Calculated properties

r2SCAN gives orthorhombic ZnTa₂O₆ (Imm2) a gap slope with pressure of 16.2 meV/GPa, a theoretical gap slope with log volume of -3.11 eV, a theoretical least direct gap slope with log volume of -3.55 eV and a hydrostatic bulk modulus of 192 GPa. r2SCAN+rVV10 predicts that monoclinic CuAsF₅ (C2/c) has a gap slope with pressure of -69.4 meV/GPa, a theoretical gap slope with log volume of 1.73 eV, a theoretical least direct gap slope with log volume of 1.55 eV, a log moment slope with log volume of -0.05 and a hydrostatic bulk modulus of 24.9 GPa. r2SCAN+rVV10 predicts that RbCaAs (P4/nmm) has a gap slope with pressure of 152 meV/GPa, a theoretical gap slope with log volume of -3.70 eV, a theoretical least direct gap slope with log volume of -3.12 eV and a hydrostatic bulk modulus of 24.4 GPa. r2SCAN+rVV10 gives orthorhombic Rb₄Au₂BiSb (Amm2) a gap slope with pressure of -27.8 meV/GPa, a theoretical gap slope with log volume of 0.46 eV, a theoretical least direct gap slope with log volume of 0.46 eV and a hydrostatic bulk modulus of 16.7 GPa. r2SCAN+rVV10 predicts that orthorhombic KAuS (Cmcm) has a gap slope with pressure of -14.4 meV/GPa, a theoretical gap slope with log volume of 0.30 eV, a theoretical least direct gap slope with log volume of -0.37 eV and a hydrostatic bulk modulus of 21.0 GPa. r2SCAN gives fluor-topaz (Al₂SiO₄F₂) a gap slope with pressure of 57.0 meV/GPa, a theoretical gap slope with log volume of -9.32 eV, a theoretical least direct gap slope with log volume of -9.32 eV and a hydrostatic bulk modulus of 164 GPa. In the lab, Al2SiO4F2 (Pnma) shows a bulk modulus of 170.1 GPa (topaz, single crystal, 293 K, Reuss value from single-crystal elastic constants). r2SCAN+rVV10 gives tetragonal ordered Hg₀.₂₅Cd₀.₇₅Te (P4̄m2) a gap slope with pressure of 67.6 meV/GPa, a theoretical gap slope with log volume of -2.90 eV, a theoretical least direct gap slope with log volume of -2.90 eV and a hydrostatic bulk modulus of 42.9 GPa. r2SCAN+rVV10 predicts that triclinic C₂₀H₂₂N₄O₆S₂ (P1̄) has a gap slope with pressure of -33.0 meV/GPa, a theoretical gap slope with log volume of 0.42 eV, a theoretical least direct gap slope with log volume of 0.38 eV and a hydrostatic bulk modulus of 12.6 GPa.